Computed values

We ran r2SCAN meta-GGA on Cr4AgZnTe8 (F-43m) and found that its unit cell volume (56 atoms) is 1502 Å³. We ran r2SCAN meta-GGA on NaBa4Bi3O12 (Im-3m) and found that its volume of the unit cell (Z = 2) is 627.2 Å³ and its volume per atom is 15.68 Å³. We ran GFN1-xTB (tight binding) on Al5GaPAs5 (P3m1, No. 156) and found that its volume of the conventional unit cell is 263.0 Å³ and its number of formula units Z is 1. When NiMg3 (P42/mnm, No. 136) is calculated with revTPSS, the unit-cell volume (16 atoms) is 311.4 Å³. We ran r2SCAN meta-GGA on Al4TaTi5 (P4/mmm, No. 123) and found that its cell volume is 165.0 Å³, its number of atoms in the cell is 10 and its volume per atom is 16.50 Å³. When tin dioxide (P6222, No. 180) is calculated with GGA-PBE, the cell volume V is 209.6 Å³ and the number of atoms in the cell is 9. We ran PET-OMat-S (machine-learned potential) on Hf4CP4 (I4/mmm, No. 139) and found that its unit cell volume (Z = 2) is 426.5 Å³ and its volume per atom is 23.69 Å³. We ran PET-OMat-S (machine-learned potential) on VTaTeSe7 (P1, No. 1) and found that its volume of the conventional unit cell (10 atoms) is 229.8 Å³.